Compound  Symmetry  Method  Remark  Result
YWO4  Cmmm  GGA-PBEsol  without LO-TO splitting  highest phonon wavenumber at q = 0 (without LO–TO splitting) 795 1/cm
Sn$_{2}$H$_{2}$Cl$_{4}$  P2$_{1}$/c  rVV10  -  cell volume per atom 24.5 Å³ per atom
TiNbMoAl  P4mm  r²SCAN  -  EFG tensor eigenvalue V$_{zz}$ for Al -1.32 ×10²¹ V/m²; EFG asymmetry parameter η at the Al site 0.00; unsigned quadrupole coupling constant (QCC) of Al 4.67 MHz; frequency of the uppermost Al NQR line 1.40 MHz
film of Nb(110) on Ti-ended Ti$_{5}$Si$_{3}$(0001)  -  r2SCAN+rVV10  -  work of separation (WoS) 3.60 J/m^2; work of adhesion (capped at twice the metal surface energy) 3.60 J/m^2; wetting angle θ 63 deg; interlayer distance at the interface 1.28 angstrom